Calculated properties

* Cu2ZnSnSe2S2 (Fmm2, #42): r²SCAN NN Cu–S separation 2.28 Å, NN Zn–S separation 2.36 Å, NN Cu–Se separation 2.43 Å, NN Sn–S separation 2.47 Å
* ZnCoSnF6 (P312): r²SCAN+U NN Zn–F separation 2.03 Å, NN Co–F separation 2.05 Å, NN Sn–F separation 2.41 Å
* CsGaZrBr6 (P-31c, #163): r²SCAN+rVV10 NN Zr–Br separation 2.64 Å, NN Ga–Br separation 3.01 Å, NN Cs–Br separation 3.55 Å
* SrPd4Bi2 (P42/mnm): r²SCAN NN Pd–Bi separation 2.76 Å, NN Sr–Bi separation 3.32 Å
* VPd5Au2 (Pbam, #55): r²SCAN NN V–Pd separation 2.71 Å, NN Pd–Au separation 2.74 Å
* Sc5PSe5 (C2/m, #12): r²SCAN NN Sc–P separation 2.61 Å, NN Sc–Se separation 2.65 Å
* ScAuGa (P-6m2, #187): r²SCAN NN Au–Ga separation 2.56 Å, NN Sc–Ga separation 2.90 Å, NN Sc–Au separation 2.97 Å
* La2RhAg (R3m, #160): r²SCAN NN La–Rh separation 2.87 Å, NN La–Ag separation 3.25 Å
* Sr2Pt4BiAs3 (P-4m2): r²SCAN NN Pt–As separation 2.43 Å, NN Pt–Bi separation 2.73 Å, NN Sr–Pt separation 3.34 Å
* Sc2FeNiC (P4/mmm, #123): r²SCAN NN Fe–C separation 1.80 Å, NN Sc–C separation 2.26 Å, NN Sc–Ni separation 2.89 Å
* Ca2Ag2US6 (C2/m): r²SCAN+rVV10 NN Ag–S separation 2.48 Å, NN U–S separation 2.56 Å, NN Ca–S separation 2.80 Å
* C14H15IO4S (P-1): r²SCAN+rVV10 NN C–H separation 1.08 Å, NN C–O separation 1.21 Å, minimum C–C interatomic distance 1.36 Å, NN O–S separation 1.50 Å, NN C–I separation 2.11 Å
* CuV6O15 (P1): r²SCAN+U NN V–O separation 1.57 Å, NN Cu–O separation 1.85 Å
* Y2BiS (R-3m, #166): r²SCAN+rVV10 NN Y–S separation 2.83 Å, NN Y–Bi separation 3.08 Å
* In8SbAs7 (F-43m): r²SCAN+rVV10 NN In–As separation 2.63 Å, NN In–Sb separation 2.75 Å
* InAsO3 (R3m): r²SCAN NN As–O separation 1.80 Å, NN In–O separation 2.09 Å
* CaGa2Cl8 (C2/c, #15): r²SCAN+rVV10 NN Ga–Cl separation 2.18 Å, NN Ca–Cl separation 2.84 Å
* Mg2Co3Ga (R-3m): r²SCAN minimum Co–Co interatomic distance 2.45 Å, NN Co–Ga separation 2.46 Å, NN Mg–Co separation 2.85 Å
* Sc3HfPt2 (Pmc21, #26): r²SCAN NN Hf–Pt separation 2.66 Å, NN Sc–Pt separation 2.67 Å
* Na4Ca2GeAs4 (Cc, #9): r²SCAN+rVV10 NN Ge–As separation 2.42 Å, NN Na–As separation 2.84 Å, NN Ca–As separation 2.98 Å
* Zr10In3Bi3 (P-62m, #189): r²SCAN minimum Zr–Zr interatomic distance 2.86 Å, NN Zr–In separation 2.93 Å, NN Zr–Bi separation 2.97 Å
* La2RhPdP2O2 (P-4m2, #115): r²SCAN NN Pd–P separation 2.37 Å, NN Rh–P separation 2.37 Å, NN La–O separation 2.38 Å
* C9H4Cl6O4 (P21, #4): r²SCAN+rVV10 NN H–O separation 1.01 Å, NN C–H separation 1.09 Å, NN C–O separation 1.22 Å, minimum C–C interatomic distance 1.34 Å, NN C–Cl separation 1.68 Å
* CaLaRh2Al (Imm2, #44): r²SCAN NN Rh–Al separation 2.50 Å, NN La–Rh separation 3.01 Å, NN Ca–Rh separation 3.05 Å